DFT results

When a-Ta0.8Hf0.2O2.4 is calculated with r2SCAN+rVV10 (remark: a learned potential made the glass), the electronic dielectric constant is 4.26 and the static dielectric constant is 18.3.

When a-SiMgOxNy (Si:Mg = 72:28, O:N = 60:40) is calculated with r2SCAN+rVV10 (remark: a learned potential made the glass), the electronic dielectric constant is 3.08 and the static dielectric constant is 8.03.

When a-Si0.74N0.17O0.09 (mass density 2.383 g cm⁻³) is calculated with r2SCAN+rVV10 (remark: a learned potential made the glass), the electronic dielectric constant is 11.8 and the static dielectric constant is 14.8.

When a-Si0.87Ge0.13O2 is calculated with r2SCAN+rVV10 (remark: a learned potential made the glass; the cells have voids), the electronic dielectric constant is 2.19 and the static dielectric constant is 4.02.

When a-In0.5Ga0.3Ge0.2O1.6 is calculated with r2SCAN+rVV10 (remark: a learned potential made the glass), the electronic dielectric constant is 3.97 and the static dielectric constant is 13.6.

When a-HfLuOxNy (Hf:Lu = 87:13, O:N = 69:31) is calculated with r2SCAN+rVV10 (remark: a learned potential made the glass), the electronic dielectric constant is 5.26 and the static dielectric constant is 22.5.

When amorphous As9Se91 is calculated with r2SCAN+rVV10 (remark: a learned potential made the glass), the electronic dielectric constant is 7.50 and the static dielectric constant is 8.95.

When a-Si0.54Al0.25B0.14Ti0.07O1.805 is calculated with r2SCAN+rVV10 (remark: a learned potential made the glass), the electronic dielectric constant is 2.35 and the static dielectric constant is 4.81.